Calculated properties

compound, symmetry, system, method, remark, result
InGaSb2(100) [P-4m2] [zincblende (110)] with a PdS(100) [P4_2/m] overlayer, -, -, r2SCAN+rVV10, -, separation work 1.13 J/m2; shortest distance across the interface 2.45 Å; interface dipole barrier 0.72 eV
monoclinic La2CaF8, #12, calculated at 300 K, r2SCAN meta-GGA, -, median free path of the heat carriers 9.8 nm; v_median of heat-carrying phonons 2.6 km/s; τ_median of heat-conducting phonons 3.3 ps
tetragonal tungsten tetrabromide oxide, #79, S substituting for Br (SBr), r2SCAN+rVV10 with HSE06 band edges, further charges may be stable, (+3/+1) thermodynamic transition level above the valence band edge 0.11 eV; (+3/+1) thermodynamic transition level below the conduction band edge 1.70 eV
Sr2YNbO6, P21/c, -, "an optimally tuned hybrid (PBE-based, with a spin-orbit correction)", -, min. direct gap minus E_g (optimally tuned hybrid DFT) 0.03 eV
"glassy aluminum-hafnium-oxygen (25 at.% Al, 12.5 at.% Hf and 62.5 at.% O)", -, "Nb substituting for Al (NbAl), avg. over sites", HSE06 hybrid DFT, this method missed its lab check; a learned potential made the glass; only 3 of 6 sites gave a value; often inside a band, "vertical charge transition level above the VBM, charge 0 to -1 6.04 eV; vertical (Franck–Condon) 0 → -1 transition level below the CBM -0.17 eV"
(010) monoclinic C4H6Mn2O6 surface, #14, "terminated by O (out of H2O) over 2 H (out of H2O), O, C, Mn, C, HO, HO, C, Mn, C, O, H2O, H2O and O, from the bulk band edges", r2SCAN+U+rVV10, -, surface EA 1.38 eV
(100) orthorhombic Fe2LaCaO6 surface, #31, "terminated by 2 O over 2 Fe, from the bulk band edges", r2SCAN meta-GGA, -, surface ionization potential 5.34 eV
tetragonal Sn2Y2Sr2S, #139, -, r2SCAN meta-GGA, -, ⟨V_Bader⟩(Sr) 24.1 Å^3; ⟨V_Bader⟩(Y) 17.4 Å^3; ⟨V_Bader⟩(Sn) 60.0 Å^3; ⟨V_Bader⟩(S) 26.2 Å^3